Calculated properties

We ran MACE-MPA-0 (machine-learned potential) on Ta₂S₅ [Cmmm] and found that its unit cell volume is 347.7 Å³ and its number of formula units Z is 2. When PbGeSi3 [Imm2] is calculated with PET-MAD-S 1.6 (machine-learned potential), the unit cell volume is 487.3 Å³, the number of formula units Z is 4 and the volume per atom is 24.36 Å³. We ran r²SCAN on Al₂TaZr₃C₂ [P-3m1] and found that its unit cell volume (16 atoms) is 264.7 Å³ and its volume per atom is 16.54 Å³. We ran r²SCAN on ThRb₄Se₄ [P-1] and found that its unit cell volume (9 atoms) is 365.8 Å³ and its volume per atom is 40.65 Å³. When K4BeP2 [R-3m] is calculated with LDA, the unit cell volume (hexagonal axes, Z = 3) is 619.5 Å³. We ran HSE06 on MnV4W [F-43m] and found that its unit cell volume is 335.4 Å³, its number of formula units Z is 4 and its volume per atom is 13.98 Å³. We ran r²SCAN on Nb2CuSb3 [P-4m2] and found that its unit cell volume (Z = 1) is 119.0 Å³ and its volume per atom is 19.83 Å³. We ran GFN1-xTB (tight binding) on chalcopyrite AlGaAs₂ and found that its unit cell volume is 365.0 Å³ and its number of formula units Z is 4.